Computed values

Compound & Symmetry & Theory & Result \\
\hline
PdNiZnAg & Cm & GGA-PBE & unit-cell volume 116.4 Å³; number of formula units Z 2; volume per atom 14.54 Å³ \\
Ba$_2$BiVO$_6$ & P4/mmm, no. 123 & CHGNet 0.3.0 (machine-learned potential) & unit-cell volume (10 atoms) 153.1 Å³ \\
TlLuS2 & R-3m & r²SCAN & unit-cell volume (hexagonal axes, 12 atoms) 300.7 Å³; volume per atom 25.06 Å³ \\
La$_3$Ru$_6$Fe$_2$C$_6$ & Fmmm, no. 69 & GGA-PBE & unit-cell volume 870.4 Å³; number of atoms in the cell 68; volume per atom 12.80 Å³ \\
Ti$_5$WSb$_2$ & P$\bar{4}$m2, no. 115 & rev-vdW-DF2 & unit-cell volume (Z = 1) 139.3 Å³ \\
CsCl-type TiRu & - & PET-MAD-S 1.6 (machine-learned potential) & unit-cell volume (Z = 1) 29.03 Å³ \\
MgRh$_2$Ga & P6$_3$/mmc, no. 194 & r²SCAN & unit-cell volume 125.6 Å³; number of formula units Z 2 \\
MgPtGa & I4mm, no. 107 & GGA-PBEsol & unit-cell volume 93.78 Å³; number of atoms in the cell 6; volume per atom 15.63 Å³ \\
MnBO$_3$ & C2/c, no. 15 & HSE & unit-cell volume (20 atoms) 181.2 Å³ \\
K$_2$CN$_2$ & C2/m, no. 12 & MACE-MPA-0 (machine-learned potential) & unit-cell volume 181.4 Å³; number of atoms in the cell 10; volume per atom 18.14 Å³ \\
Ca$_2$PbBr$_6$ & P$\bar{3}$1m, no. 162 & r2SCAN+rVV10 & unit-cell volume (9 atoms) 300.3 Å³ \\
Fe3ZnB2 & C2/m & r²SCAN & unit-cell volume (Z = 4) 231.1 Å³ \\
FeOCl-type ZrNCl & - & HSE06+D3 & unit-cell volume 113.6 Å³; number of formula units Z 2 \\
HfTi$_2$InC & P4/mmm, no. 123 & SevenNet-0 (machine-learned potential) & unit-cell volume 82.08 Å³; number of formula units Z 1; volume per atom 16.42 Å³ \\
Ta$_4$BS$_5$ & C2/m, no. 12 & r²SCAN & unit-cell volume 351.2 Å³; number of atoms in the cell 20 \\
FeCo$_3$H & Pm$\bar{3}$m, no. 221 & r²SCAN & unit-cell volume 45.90 Å³; number of atoms in the cell 5; volume per atom 9.180 Å³ \\
In$_2$Ga$_2$BAs$_5$ & Cm, no. 8 & MACE-MPA-0 (machine-learned potential) & unit-cell volume 477.0 Å³; number of atoms in the cell 20 \\
BaVO3 & P63/mmc & r²SCAN & unit-cell volume 259.2 Å³; number of formula units Z 4 \\
W2OF8 & P2/c & r2SCAN+U+rVV10 & unit-cell volume 599.3 Å³; number of atoms in the cell 44 \\
MgZn$_3$SeTe$_2$S & Pm, no. 6 & r2SCAN+rVV10 & unit-cell volume 203.5 Å³; number of formula units Z 1 \\
YGa$_3$N$_4$ & R3m, no. 160 & GGA-PBEsol & unit-cell volume (hexagonal axes, Z = 3) 308.6 Å³ \\
CsSbTeO$_6$ & Imma, no. 74 & GGA-PBE & unit-cell volume (Z = 4) 559.1 Å³ \\
Mg$_4$Au$_3$Ga & R$\bar{3}$m, no. 166 & mBEEF & unit-cell volume (hexagonal axes, Z = 3) 415.2 Å³ \\
Au(BF$_4$)F & P4/n, no. 85 & r²SCAN & unit-cell volume (Z = 2) 182.7 Å³ \\
FeNi$_2$ & P$\bar{3}$m1, no. 164 & GGA-PBEsol & unit-cell volume (Z = 1) 31.87 Å³; volume per atom 10.62 Å³ \\
Be$_3$Zn$_2$Te$_5$ & R3m, no. 160 & r2SCAN+rVV10 & unit-cell volume (hexagonal axes) 740.8 Å³; number of atoms in the cell 30; volume per atom 24.69 Å³ \\
BaCa3Rh8In4 & R-3m & r²SCAN & unit-cell volume (hexagonal axes) 1133 Å³; number of formula units Z 3 \\
Cu$_2$InAlS$_4$ & I$\bar{4}$2m, no. 121 & PET-MAD-S 1.6 (machine-learned potential) & unit-cell volume 315.1 Å³; number of formula units Z 2 \\
Mn$_7$Si$_3$O$_{14}$ & P2$_1$, no. 4 & r²SCAN & unit-cell volume 541.0 Å³; number of formula units Z 2; volume per atom 11.27 Å³ \\
ordered Zn$_{1.5}$Cd$_{0.5}$BiPN$_4$ & P1, no. 1 & HISS & unit-cell volume 201.3 Å³; number of atoms in the cell 16 \\
GdPd & Cmcm, no. 63 & r²SCAN & unit-cell volume 182.8 Å³; number of atoms in the cell 8 \\
MgCu$_2$SnTe$_4$ & I$\bar{4}$, no. 82 & GGA-PBE & unit-cell volume 501.4 Å³; number of atoms in the cell 16 \\